Computed values

Mn3Fe3PtNi (P4mm)
functional: PET-OMat-S (machine-learned potential)
unit cell volume (8 atoms): 95.06 Å³
volume per atom: 11.88 Å³

Ba2NCl (R-3m)
functional: r2SCAN meta-GGA
unit cell volume (hexagonal axes, 12 atoms): 333.7 Å³

Zr4NiZn (I422)
functional: r2SCAN meta-GGA
unit cell volume (12 atoms): 229.4 Å³
volume per atom: 19.12 Å³

TeSeO4 (Ima2)
functional: GGA-PBEsol
unit cell volume: 368.2 Å³
number of atoms in the cell: 24

CsNiV3O9 (P-6c2)
functional: r2SCAN meta-GGA
unit cell volume (Z = 2): 455.3 Å³

Ti3Pt4Sb4 (I-42m)
functional: r2SCAN meta-GGA
unit cell volume (22 atoms): 469.3 Å³
volume per atom: 21.33 Å³

InSbS3 (Pmn2_1)
functional: PET-OMAD-S+D3(BJ) (machine-learned potential)
unit cell volume: 441.9 Å³
number of formula units Z: 4

Mn6Co5Zn (Cmmm)
functional: r2SCAN meta-GGA
unit cell volume: 292.8 Å³
number of atoms in the cell: 24

Hf2MnIr (P4/mmm)
functional: GGA-PBEsol
unit cell volume: 64.12 Å³
number of formula units Z: 1

Na6H2TeS (Fm-3m)
functional: r2SCAN+rVV10
unit cell volume (Z = 4): 750.4 Å³
volume per atom: 18.76 Å³

Cs4TlI4Cl (I4)
functional: DFT-LDA
unit cell volume (Z = 2): 954.9 Å³

HfTiWAu (P4/nmm)
functional: r2SCAN meta-GGA
unit cell volume: 138.9 Å³
number of atoms in the cell: 8

Be2Si2PAs3 (C2)
functional: r2SCAN meta-GGA
unit cell volume (16 atoms): 293.5 Å³

ScPd3Sn (Pnma)
functional: r2SCAN meta-GGA
unit cell volume (Z = 4): 337.8 Å³

LiBiZrTiO6 (Cm)
functional: r2SCAN meta-GGA
unit cell volume (Z = 2): 289.6 Å³

CrGaB (Cmcm)
functional: GGA-PBE
unit cell volume: 125.8 Å³
number of atoms in the cell: 12
volume per atom: 10.48 Å³

SrHg2Al2 (I4/mmm)
functional: HSE12s
unit cell volume: 236.2 Å³
number of atoms in the cell: 10

Cd5SeS4 (I-4)
functional: r2SCAN+rVV10
unit cell volume (20 atoms): 513.2 Å³
volume per atom: 25.66 Å³

Ga6BAs3Sb4 (R3m)
functional: GGA-PBE
unit cell volume (hexagonal axes): 1078 Å³
number of formula units Z: 3

Li3VS4 (Pmn2_1)
functional: r2SCAN meta-GGA
unit cell volume: 330.6 Å³
number of formula units Z: 2
volume per atom: 20.66 Å³

R-Nb2O5 (C2/m)
functional: r2SCAN meta-GGA
unit cell volume: 196.3 Å³
number of atoms in the cell: 14
volume per atom: 14.02 Å³

Mg2HfZr3In2 (Fmmm)
functional: GGA-PBEsol
unit cell volume (32 atoms): 672.3 Å³

Tl2PbCl6 (P-3m1)
functional: HISS+SOC
unit cell volume: 284.9 Å³
number of atoms in the cell: 9

BaDyO6I (P312)
functional: r2SCAN meta-GGA
remark: doubtful: the cell isn't fully relaxed
unit cell volume (Z = 1): 151.6 Å³
volume per atom: 16.85 Å³

FePt2Ni2 (C2/m)
functional: r2SCAN+rVV10
unit cell volume (Z = 2): 129.2 Å³

indium fluoride (R-3c)
functional: r2SCAN+rVV10
unit cell volume (hexagonal axes, Z = 6): 335.3 Å³
volume per atom: 13.97 Å³

W5Se6Te4 (P-3m1)
functional: r2SCAN+rVV10
unit cell volume: 341.5 Å³
number of formula units Z: 1

SrMg2Rh (Cmcm)
functional: r2SCAN meta-GGA
unit cell volume: 391.7 Å³
number of atoms in the cell: 16

V4AlB5 (Amm2)
functional: GGA-PBEsol
unit cell volume (Z = 2): 187.6 Å³

SrCaMoAgO6 (Cm)
functional: GGA-PBEsol
unit cell volume: 263.0 Å³
number of atoms in the cell: 20

Ag3SbS4 (Pmn2_1)
functional: r2SCAN meta-GGA
unit cell volume: 387.4 Å³
number of atoms in the cell: 16

KBa2PaO5 (Immm)
functional: r2SCAN meta-GGA
unit cell volume (Z = 2): 361.6 Å³